We ran an optimally tuned hybrid (PBE-based, with a spin-orbit correction) on orthorhombic KSn₃As₃ [Pnma] and found that its theoretical excess of the least direct gap over the band gap, by the optimally tuned hybrid is 0.23 eV.
We ran an optimally tuned hybrid (PBE-based, with a spin-orbit correction) on PbHg2F6 [Cmce] and found that its theoretical excess of the least direct gap over the band gap, by the optimally tuned hybrid is 0.00 eV.